r²SCAN predicts that NiWB amorphous alloy (atomic ratio Ni:W:B = 63:20:17) (remark: a learned potential made the glass; this method failed its lab check) has a total thermal conductivity at 300 K of 5.92 W/(m K), an electronic thermal conductivity at 300 K of 5.24 W/(m K) and a vibrational thermal conductivity at 300 K of 0.68 W/(m K).

r²SCAN gives ZrBeTiCuNi amorphous alloy (atomic ratio Zr:Be:Ti:Cu:Ni = 41:23:14:12:10) (remark: a learned potential made the glass; this method failed its lab check) a total thermal conductivity at 300 K of 4.65 W/(m K), an electronic thermal conductivity at 300 K of 4.07 W/(m K) and a vibrational thermal conductivity at 300 K of 0.59 W/(m K).

r²SCAN predicts that TaNbPdB amorphous alloy (atomic ratio Ta:Nb:Pd:B = 62:23:7:8) (remark: a learned potential made the glass; this method failed its lab check) has a total thermal conductivity at 300 K of 5.52 W/(m K), an electronic thermal conductivity at 300 K of 5.01 W/(m K) and a vibrational thermal conductivity at 300 K of 0.51 W/(m K).